Task: estimate the PBEsol+DMFT result for AgNiBa2As2 (space group P-6m2).
Answer: Sommerfeld coefficient γ 17.442 mJ/(mol K²)

Task: estimate the PBEsol+DMFT result for Sn4CuMnSc2 (space group Amm2) (lattice fixed to that of Sc2MnCuGa4).
Answer: Sommerfeld coefficient γ 11.120 mJ/(mol K²)

Q: What does PBEsol+DMFT give for WTi2Al (space group P42/mmc)?
A: The Sommerfeld coefficient γ is 19.420 mJ/(mol K²).

Task: estimate the PBEsol+DMFT result for MoWCSi (space group Pmm2).
Answer: Sommerfeld coefficient γ 4.708 mJ/(mol K²)